DFT results

| Compound | Symmetry | Method | Long-wavelength refractive index | High-frequency dielectric constant | Refractive index at 589 nm | Long-wavelength birefringence | Birefringence Δn at 589 nm | Constringence |
|---|---|---|---|---|---|---|---|---|
| LaPS$_4$ | I4$_1$/acd | r2SCAN+rVV10 shifted to the HSE06 gap | 2.32 | 5.37 | 2.42 | 0.034 | 0.041 | 18 |